We ran LDA on the (010) surface of Ba2Y2O5 [C2/m] (8.5 Å film) and found that its surface ionisation energy is 3.47 eV.
When a (010)-oriented surface of Cu2SiTe3 [Cc, #9] (terminated by half a layer of Cu2Te2 over CuSiTe2, from the bulk band edges) is calculated with HSE06, the surface ionisation energy is 4.85 eV.
When a (100)-oriented surface of silver tellurite [P21/c, #14] (terminated by Ag2O over TeO, from the bulk band edges) is calculated with HSE06, the surface ionisation energy is 5.89 eV.
When a (112)-oriented surface of SrPdF4 [I4/mcm, #140] (terminated by F over 2 F, from the bulk band edges) is calculated with r2SCAN, the surface ionisation energy is 6.11 eV.
We ran r2SCAN on the (01-1) surface of Gd5Y11O24 [P1] (ending in GdO3 over 2 Y, from the bulk band edges) and found that its surface ionisation energy is 4.92 eV.
We ran HSE06 on the (110) surface of BaPdS2 [Cmcm] (ending in Ba over S, from the bulk band edges) and found that its surface ionisation energy is 4.09 eV.
When a (11-20)-oriented surface of Cs2SnHgBr6 [R-3, #148] (12.0 Å thick film) is calculated with PBEsol, the surface ionisation energy is 5.49 eV.
When a (105)-oriented surface of La2Co2O3Te2 [I4/mmm, #139] is calculated with r2SCAN, the surface ionisation energy is 3.92 eV.
We ran BLYP on a sheet of SnBiSbTe4 and found that its ionisation energy is 4.78 eV.
When a (10-1)-oriented surface of HgSnS [P21/m, #11] is calculated with r2SCAN+rVV10, the surface ionisation energy is 4.29 eV.
When a (0001)-oriented surface of Cu2ReCl6 [P-3, #147] is calculated with r2SCAN+rVV10, the surface ionisation energy is 5.96 eV.
When a (001)-oriented surface of zinc molybdate [P2/c, #13] (7.3 Å thick film) is calculated with r2SCAN+rVV10, the surface ionisation energy is 7.91 eV.